Crystal  Space group  System  Method  Remark  Bulk elastic modulus [GPa]
In$_3$Se$_2$S$_2$  C2/m  -  PET-OMat-S (machine-learned potential)  -  38
La$_6$Ge$_2$PS$_3$  C2/m  -  r2SCAN+rVV10  -  72
NpPt  Cmcm  -  DFT-r2SCAN  -  105
BaGa$_2$Te$_4$  I422  -  r2SCAN+rVV10  -  27
Li2HfTiIr2GeSi  P-4m2  -  DFT-r2SCAN  -  174
Pd$_5$CuZn$_6$  Cmmm  -  DFT-r2SCAN  -  155
BaCuScTe2S  Cmcm  -  r2SCAN+rVV10  -  54
Nb$_3$Ir$_2$Pd  P4/mmm  -  DFT-r2SCAN  -  244
SrAu$_2$GeSe$_2$S$_2$  C2  -  r2SCAN+rVV10  -  33
La5As4P  Immm  -  r2SCAN+rVV10  -  73
TaNbSe$_3$  P2$_1$/m  -  DFT-r2SCAN  -  68
Ni$_2$Pt  Immm  -  DFT-r2SCAN  -  228
MoZnAl$_2$  I4/mmm  -  DFT-r2SCAN  -  154
ScAu$_3$Zn$_2$  P-3m1  -  DFT-r2SCAN  -  119
MgCdTeSe  R3m  -  r2SCAN+rVV10  -  45
TmCrTeO$_6$  P-31c  -  r2SCAN+U  -  171
LaMg$_2$Ge$_2$  P4/mmm  -  DFT-r2SCAN  -  66
Ba$_2$Cu$_2$STe$_2$  C2/m  -  PET-OMAD-S (machine-learned potential)  -  42
La3YO6  R-3  -  DFT-r2SCAN  -  125
YbAgGe  P-62m  -  DFT (LDA)  -  90
ThOs$_2$B$_2$  Fddd  -  DFT-r2SCAN  -  223
Zr2Pt3CuSi4  P-4m2  -  DFT-r2SCAN  -  186
IrPtCuGa  F-43m  -  PET-OMAD-S (machine-learned potential)  -  211
Cd$_3$TeSe$_2$  Imm2  -  r2SCAN+rVV10  -  50
Ru$_5$Al$_4$Sn  P4/mmm  -  DFT-r2SCAN  -  219
LaRh$_2$Al$_{10}$  Cmcm  -  DFT-r2SCAN  -  117
ScTi$_2$V$_3$Ga$_3$C$_3$  Cmc2$_1$  -  DFT-r2SCAN  -  155
Sc$_3$Co$_2$Ge$_3$  Cmcm  -  r2SCAN+rVV10  -  119
LiCrS2  C2/m  -  PET-OMat-S (machine-learned potential)  -  60
AgCuAuI2Br2  P-4  2 + 2 superlattice  MACE-MPA-0 (machine-learned potential)  doubtful: it relaxed to a cell whose proportions differ from the given one's by over 8%  11
Zr$_2$Pd$_4$Pt$_3$  C2/m  -  DFT-r2SCAN  -  201
Sc$_5$Pd$_4$Sn  P4/mmm  -  DFT-r2SCAN  -  107